Calculated properties

SrCaNi4As4 (space group C2/m) | PBE | unit cell volume: 353.7 Å³ | number of atoms in the cell: 20
F8Na2NiPd (space group Cmmm) | r2SCAN+U | volume of the unit cell (Z = 2): 314.9 Å³ | volume per atom: 13.12 Å³